Calculated properties

Calculations on CuUI$_{6}$ (C2) with r2SCAN+rVV10 yield a distance to the next valence band of its spin of 0.06 eV. With PET-OMat-S (machine-learned potential), we obtain for Sr2Mn4SnSi3 (Amm2) a shear modulus (Hill average) of 41.20 GPa, a Young's modulus (Hill average) of 97.13 GPa, a Poisson's ratio (Hill average) of 0.179, a longitudinal speed of sound in a polycrystal of 4.492 km/s, a transverse speed of sound in a polycrystal of 2.809 km/s and an elastic Debye temperature of 345.1 K. With r2SCAN meta-GGA, we obtain for KCoC$_{4}$O$_{4}$ (C2/c) a calculated band gap of 4.07 eV. With r2SCAN meta-GGA, we obtain for ScPd7Si2 (I4/mmm) a states at the Fermi level of 0.27 per eV per atom.